orthorhombic Co2GeTe5 in Pnnm, #58, spin-restricted
functional: r2SCAN+rVV10
energy of formation: 0.01 eV/atom